Computed values

CdHgBi2As2 in Pm by DFT-HSE06 -> unit cell volume 165.2 Å³, number of formula units Z 1, volume per atom 27.53 Å³
orthorhombic Ti5Sn intermetallic in Cmmm by DFT-r2SCAN -> unit cell volume 215.4 Å³, number of formula units Z 2
B8 beryllium telluride by GFN1-xTB (tight binding) -> unit-cell volume (4 atoms) 71.11 Å³, volume per atom 17.78 Å³
trigonal MgPdUO6 (magnesium palladium uranium oxide) in P312 by DFT-r2SCAN -> volume of the conventional unit cell 108.5 Å³, number of atoms in the cell 9